r2SCAN run on SnIn3Pt4Y2 [P-4m2] finished: Vzz at the Y nucleus = 7.06 ×10²¹ V/m², EFG asymmetry (Y) = 0.13, Vzz at the Sn nucleus = -6.08 ×10²¹ V/m², EFG asymmetry (Sn) = 0.00
r2SCAN run on ZrMg14Ca [P4/mmm] finished: Vzz at the Ca nucleus = 0.26 ×10²¹ V/m², EFG asymmetry (Ca) = 0.00, size of the Ca NMR quadrupolar coupling CQ = 0.259 MHz, highest nuclear quadrupole resonance frequency of calcium = 0.056 MHz, Vzz at the Zr nucleus = -0.71 ×10²¹ V/m², EFG asymmetry (Zr) = 0.00
r2SCAN run on Sc4TeS2 [Cmcm] finished: Vzz at the Te nucleus = -12.8 ×10²¹ V/m², EFG asymmetry (Te) = 0.95, Vzz at the S nucleus = -1.62 ×10²¹ V/m², EFG asymmetry (S) = 0.33, size of the S NMR quadrupolar coupling CQ = 2.71 MHz, highest nuclear quadrupole resonance frequency of sulfur = 1.38 MHz
r2SCAN+rVV10 run on C9H12INO3 [P21] finished: Vzz at the N nucleus = 2.67 ×10²¹ V/m², EFG asymmetry (N) = 0.31, size of the N NMR quadrupolar coupling CQ = 1.32 MHz, highest nuclear quadrupole resonance frequency of nitrogen = 1.09 MHz, Vzz at the I nucleus = 106 ×10²¹ V/m², EFG asymmetry (I) = 0.09
r2SCAN run on PbTlIrH6 [P3m1] finished: Vzz at the Tl nucleus = 3.60 ×10²¹ V/m², EFG asymmetry (Tl) = 0.00, EFG asymmetry (Pb) = 0.00
r2SCAN run on In7CuSr2 [P-4m2] finished: Vzz at the Sr nucleus = 1.84 ×10²¹ V/m², EFG asymmetry (Sr) = 0.94, size of the Sr NMR quadrupolar coupling CQ = 13.6 MHz, highest nuclear quadrupole resonance frequency of strontium = 2.09 MHz, Vzz at the Cu nucleus = -1.86 ×10²¹ V/m², EFG asymmetry (Cu) = 0.00
r2SCAN run on PdNiFe2N [P4/mmm] finished: Vzz at the N nucleus = 0.66 ×10²¹ V/m², EFG asymmetry (N) = 0.00, size of the N NMR quadrupolar coupling CQ = 0.326 MHz, highest nuclear quadrupole resonance frequency of nitrogen = 0.244 MHz
r2SCAN run on TiZn6 [R-3m] finished: Vzz at the Ti nucleus = -3.30 ×10²¹ V/m², EFG asymmetry (Ti) = 0.00, size of the Ti NMR quadrupolar coupling CQ = 19.7 MHz, highest nuclear quadrupole resonance frequency of titanium = 4.23 MHz
r2SCAN+rVV10 run on Ba4AsSBr2 [P2/m] finished: Vzz at the As nucleus = 2.57 ×10²¹ V/m², EFG asymmetry (As) = 0.60, size of the As NMR quadrupolar coupling CQ = 19.3 MHz, highest nuclear quadrupole resonance frequency of arsenic = 10.2 MHz, Vzz at the S nucleus = -1.04 ×10²¹ V/m², EFG asymmetry (S) = 0.88
r2SCAN run on Sn4Mn6YGe2 [P6/mmm] finished: Vzz at the Ge nucleus = -7.87 ×10²¹ V/m², EFG asymmetry (Ge) = 0.12, size of the Ge NMR quadrupolar coupling CQ = 37.3 MHz, highest nuclear quadrupole resonance frequency of germanium = 6.21 MHz
r2SCAN run on Zr2AgNaF11 [P-1] finished: Vzz at the Zr nucleus = 8.09 ×10²¹ V/m², EFG asymmetry (Zr) = 0.37, size of the Zr NMR quadrupolar coupling CQ = 34.4 MHz, highest nuclear quadrupole resonance frequency of zirconium = 10.1 MHz
r2SCAN+rVV10 run on Sr4BiAsN [Cmcm] finished: Vzz at the Bi nucleus = -2.41 ×10²¹ V/m², EFG asymmetry (Bi) = 0.38, size of the Bi NMR quadrupolar coupling CQ = 24.6 MHz, highest nuclear quadrupole resonance frequency of bismuth = 4.05 MHz, Vzz at the As nucleus = -2.12 ×10²¹ V/m², EFG asymmetry (As) = 0.24
r2SCAN run on GaNi6Fe3 [P2_1/m] finished: Vzz at the Ga nucleus = 2.24 ×10²¹ V/m², EFG asymmetry (Ga) = 0.82, size of the Ga NMR quadrupolar coupling CQ = 9.26 MHz, highest nuclear quadrupole resonance frequency of gallium = 5.12 MHz
r2SCAN+rVV10 run on AuCs4SF [I4mm] finished: Vzz at the S nucleus = -1.75 ×10²¹ V/m², EFG asymmetry (S) = 0.00, size of the S NMR quadrupolar coupling CQ = 2.93 MHz, highest nuclear quadrupole resonance frequency of sulfur = 1.47 MHz, Vzz at the F nucleus = 1.36 ×10²¹ V/m², EFG asymmetry (F) = 0.00
r2SCAN run on Rb2ZrAs2O8 [P-3] finished: Vzz at the Rb nucleus = -3.70 ×10²¹ V/m², EFG asymmetry (Rb) = 0.00, size of the Rb NMR quadrupolar coupling CQ = 11.9 MHz, highest nuclear quadrupole resonance frequency of rubidium = 5.97 MHz, Vzz at the Zr nucleus = 0.34 ×10²¹ V/m², EFG asymmetry (Zr) = 0.00
r2SCAN run on ZnZr2Si [P2_1/m] finished: Vzz at the Zn nucleus = 2.88 ×10²¹ V/m², EFG asymmetry (Zn) = 0.20, size of the Zn NMR quadrupolar coupling CQ = 8.49 MHz, highest nuclear quadrupole resonance frequency of zinc = 2.53 MHz, Vzz at the Si nucleus = -0.64 ×10²¹ V/m², EFG asymmetry (Si) = 0.65